Simulation summary

crystal, symmetry, case, functional, remark, computed band gap [eV], experiment
paraelectric NbLiO3, "R-3c, No. 167", -, GW (G0W0@r2SCAN), -, 4.0, "NbLiO3 (ferroelectric, R3c): optical gap 3.78 eV (direct, optical absorption)"
Y2O2Te, "I4/mmm, No. 139", -0.8% biaxial strain parallel to (110), B3PW91, -, 2.2, -
LaFe4Au3O12, Im-3, -, r2SCAN+U, -, 2.0, -
PbFBr, "P4/nmm, No. 129", fixed PbFCl cell, hybrid DFT (HSE06), -, 3.5, -
sodium titanium selenide Na2TiSe3, "P2_1/m, No. 11", -, hybrid DFT (HSE06), -, 1.4, -
ordered W0.75Mo0.25Si2, "P4/mmm, No. 123", -, DFT (PBEsol), -, 0.0, -
BaHSCl, "P6_3mc, No. 186", -, hybrid DFT (HSE06), -, 4.9, -
YSrNO, "P4/mmm, No. 123", fixed CaYNO cell, HSE12s, -, 1.1, -
SnAg2S2Se (100), "Cmc2_1, No. 36", 18.3 Å thin film, DFT (PBEsol), -, 0.5, -
CdO, Fm-3m, "+2.4% biaxial strain in the (001) plane, other dimensions held", HISS, doubtful, 1.7, "CdO (Fm-3m): optical gap 2.29 eV (polycrystal, direct, Burstein-shifted, electron concentration 0.9 to 1.6e20 cm-3, photocurrent quantum yield spectra)"
intermetallic MoAl2, "P4/mmm, No. 123", -, HISS, -, 0.0, "MoAl2 (phase not stated): band gap 0 eV (metallic, no gap)"
intermetallic LaAu4Al3, "P4/mmm, No. 123", -, WC, -, 0.0, -